Computed values

## Cs2Ce2CdS6 [C2/m]
r2SCAN+rVV10 results
principal EFG component V_zz at the Cs site: -13.6 ×10²¹ V/m²
η_Q(Cs): 0.11
Cs NQCC (absolute value): 1.13 MHz
highest Cs NQR frequency: 0.241 MHz
principal EFG component V_zz at the Ce site: 6.31 ×10²¹ V/m²
η_Q(Ce): 0.12

## MnCo2GaN [P4/mmm]
r2SCAN meta-GGA results
principal EFG component V_zz at the Mn site: -9.12 ×10²¹ V/m²
η_Q(Mn): 0.00
Mn NQCC (absolute value): 72.8 MHz
highest Mn NQR frequency: 21.8 MHz
principal EFG component V_zz at the Co site: -5.08 ×10²¹ V/m²
η_Q(Co): 0.52